ordered In0.5Ga1.5O3 (space group Pc) by GGA-PBE -> cell volume V (20 atoms) 210.4 Å³, volume per atom 10.52 Å³
Cu3Ga5Rh8 (space group Pm-3m) by r²SCAN -> volume of the conventional unit cell (16 atoms) 210.7 Å³, volume per atom 13.17 Å³
Ba3In2 (space group C2/c) by r2SCAN+rVV10 -> unit cell volume (Z = 4) 820.6 Å³
As5GaSb4 (space group I-4) by GGA-PBEsol -> cell volume V (Z = 2) 534.3 Å³
Y2ZrP3 (space group I4/mmm) by HSE -> unit cell volume 251.2 Å³, number of atoms in the cell 12, volume per atom 20.93 Å³
Br6HfSn (space group C2/m) by PET-OMat-S+D3(BJ) (machine-learned potential) -> conventional cell volume 524.8 Å³, number of atoms in the cell 16
Au8Li (space group I4/mmm) by r2SCAN+rVV10 -> volume of the conventional unit cell 301.2 Å³, number of formula units Z 2, volume per atom 16.73 Å³
NaScGe2O6 (space group C2/c) by MACE-MPA-0 (machine-learned potential) -> unit cell volume (Z = 4) 521.6 Å³
TiCr2Pd9 (space group P4/mmm) by GGA-PBEsol -> unit cell volume 171.2 Å³, number of atoms in the cell 12, volume per atom 14.27 Å³
NV (space group P63/mmc) by WC -> conventional cell volume (Z = 2) 34.10 Å³
CaGePt2Si (space group P4/nmm) by r²SCAN -> unit cell volume (Z = 2) 180.5 Å³
SrPbF6 (space group R-3) by HSE -> conventional cell volume (hexagonal axes, Z = 3) 534.0 Å³
ordered Hf0.5Ti0.5Se2 (space group P2/m) by r2SCAN+D3(BJ)+SOC -> conventional cell volume (6 atoms) 141.1 Å³
Sr8Si3GeO16 (space group P1) by r²SCAN -> conventional cell volume 400.1 Å³, number of atoms in the cell 28
Cd2Hg4SeTe5 (space group Cm) by GGA-PBEsol -> volume of the unit cell 803.0 Å³, number of formula units Z 2
ClCs2F5InNa (space group I4mm) by PET-OMat-S+D3(BJ) (machine-learned potential) -> volume of the unit cell 405.2 Å³, number of atoms in the cell 20, volume per atom 20.26 Å³